First-principles data

Q: What does DFT-r2SCAN give for Na2CuP (Cmcm)?
A: The largest principal effective mass of holes is 1.49 m_e, the vertical energy spacing from the valence band edge to the next band below is 0.28 eV and the hole Fermi surface complexity factor is 1.3.